Computed values

HfPtS₄ (No. 12)
functional: HSE06+D3(BJ)
volume per atom: 19.3 Å^3/atom

Cm₂RuH₆ (No. 225)
functional: r²SCAN
volume per atom: 10.6 Å^3/atom

L12 TiAl₃
functional: OFR2
volume per atom: 15.3 Å^3/atom

Ti₄GeN₃ (No. 194)
functional: r²SCAN
volume per atom: 11.1 Å^3/atom

Ag₅Au₄ (No. 139)
functional: r²SCAN
volume per atom: 17.4 Å^3/atom

Fe₄Ti₂SiGe (No. 123), superlattice with 1/1 periodicity
functional: GGA-PBEsol
volume per atom: 11.4 Å^3/atom

Lu2PdO4 (Cmce)
functional: r²SCAN
volume per atom: 12.6 Å^3/atom

Fe₃Ir₃Co₈ (No. 65)
functional: r²SCAN
remark: doubtful
volume per atom: 12.0 Å^3/atom

CaIn₃Ga (No. 12)
functional: r²SCAN
volume per atom: 25.1 Å^3/atom

Ba₂Sr₂O(O₂)₃ (No. 51)
functional: r2SCAN+rVV10
volume per atom: 15.8 Å^3/atom

BaMg₂O₃ (No. 71)
functional: LDA
volume per atom: 12.7 Å^3/atom

NiSb₂O₆ (No. 150)
functional: r2SCAN+U
volume per atom: 10.8 Å^3/atom

Y₄Ge (No. 14), spin polarization neglected
functional: r²SCAN
volume per atom: 29.7 Å^3/atom

LaAu₂(SO₄)₄ (No. 12)
functional: r²SCAN
volume per atom: 14.9 Å^3/atom

Ge2Te3 (C2/m)
functional: r2SCAN+rVV10
volume per atom: 35.4 Å^3/atom

K2PdS3 (C2/m)
functional: GGA-PBEsol
volume per atom: 22.9 Å^3/atom

CoCu₇ (No. 225)
functional: r²SCAN
volume per atom: 11.5 Å^3/atom

CsGdAuTe₃ (No. 63)
functional: r2SCAN+rVV10
volume per atom: 35.1 Å^3/atom

SrYAu₂Zn₂ (No. 164)
functional: r²SCAN
volume per atom: 22.9 Å^3/atom

Mg4ZnSTeSe3 (P1)
functional: r²SCAN
volume per atom: 26.0 Å^3/atom

ScAl₆BP₈ (No. 156)
functional: SevenNet-l3i5 (machine-learned potential)
volume per atom: 20.4 Å^3/atom

Mg₃AuAg₂ (No. 123)
functional: EAM (force field)
volume per atom: 19.5 Å^3/atom

SrScMgPt₂ (No. 119)
functional: r²SCAN
volume per atom: 22.4 Å^3/atom

BaSnSSe (No. 25)
functional: PET-OMat-S (machine-learned potential)
volume per atom: 32.9 Å^3/atom